| Crystal | Symmetry | Method | Result |
|---|---|---|---|
| BaMnSc2S5 | No. 58 | r²SCAN+U+rVV10 | unit cell volume 799.6 Å³; number of formula units Z 4; volume per atom 22.21 Å³ |
| Mn3Fe2TiO8 | No. 12 | PBE+U | cell volume 653.0 Å³; number of formula units Z 4 |
| GaTe | No. 166 | rev-vdW-DF2 | cell volume V (hexagonal axes) 370.4 Å³; number of atoms in the cell 12 |
| Ga3N2P | No. 44 | PET-OMat-S (machine-learned potential) | unit-cell volume 172.3 Å³; number of formula units Z 2 |
| SrCeO3 | No. 156 | SevenNet-0 (machine-learned potential) | cell volume V 78.61 Å³; number of formula units Z 1 |
| Zr3Al3N | No. 227 | DFT (r2SCAN) | unit-cell volume (Z = 16) 1844 Å³ |
| HgPbF6 | No. 147 | DFT-PBEsol | conventional cell volume (Z = 3) 472.3 Å³; volume per atom 19.68 Å³ |
| ErMo2Al4 | I4/mmm | DFT (r2SCAN) | unit-cell volume (Z = 2) 238.1 Å³; volume per atom 17.01 Å³ |
| Y2Cd | No. 194 | DFT (r2SCAN) | unit cell volume (Z = 2) 169.4 Å³ |
| ScMgAuZn | F-43m | DFT (r2SCAN) | cell volume 285.9 Å³; number of formula units Z 4; volume per atom 17.87 Å³ |
| MgCdSe2 | No. 8 | DFT-PBEsol | cell volume V 433.6 Å³; number of atoms in the cell 16 |
| WReP | No. 62 | DFT (r2SCAN) | volume of the unit cell (12 atoms) 168.5 Å³ |
| AuBe5-type ZrCu5 | - | DFT-PBE | volume of the unit cell (24 atoms) 330.5 Å³ |
| Ti2SiGe3 | C2 | DFT (r2SCAN) | cell volume 184.5 Å³; number of formula units Z 2 |
| Nb3Mo2Rh | No. 123 | DFT-PBEsol | unit cell volume 96.66 Å³; number of formula units Z 1 |
| YAsTe | Pnma | DFT-PBE | volume of the unit cell 305.8 Å³; number of atoms in the cell 12 |